orthorhombic N4 Si1 Ti2 in Pmma, orthorhombic by DFT-r2SCAN -> volume per atom 10.0 Å3/atom
largely disordered ReTl on amorphous ZrO2 with 2 O/nm² between them by r2SCAN with HSE06 band edges (remark: a learned potential made the glass; doubtful) -> hole Schottky barrier 3.431 eV
cubic Cu4 Ho1 In1 in F-43m, cubic, (111) facet, terminated by In over Cu by DFT-r2SCAN -> workfunction 4.68 eV
orthorhombic Mo1 Nb1 O4 in Cmmm, orthorhombic by r2SCAN+U -> electric field gradient (EFG) V_zz at niobium nuclei -12.8 ×10²¹ V/m², EFG asymmetry (Nb) 0.65, magnitude of e²qQ/h at the Nb site 98.8 MHz, highest pure quadrupole resonance frequency of niobium 15.9 MHz, electric field gradient (EFG) V_zz at molybdenum nuclei 4.59 ×10²¹ V/m², EFG asymmetry (Mo) 0.03
tetragonal B2 Ga1 Ir5 Zn2 in P4/mbm, tetragonal by DFT-r2SCAN -> volume per atom 12.7 Å3/atom
cubic Li1 Rh1 Sn1 Zn1 in F-43m, cubic by DFT-r2SCAN -> spectral position of the reflectivity minimum 620 nm, reflectance at the dip minimum 37 %
trigonal Au1 Rh3 Zr2 in P-3m1, trigonal by DFT-r2SCAN -> ε_2 at 0.5 eV excluding the intraband (Drude) term 65, ε_2 at 0.75 eV excluding the intraband (Drude) term 39, ε_2 at 1 eV excluding the intraband (Drude) term 32, ε_2 at 1.25 eV excluding the intraband (Drude) term 28, ε_2 at 1.5 eV excluding the intraband (Drude) term 20, ε_2 at 2 eV excluding the intraband (Drude) term 26
cubic yttrium oxide, zinc replacing yttrium (Zn_Y) by DFT-HSE06 -> (0/-) CTL above the VBM 1.07 eV, (0/-) CTL below the CBM 4.59 eV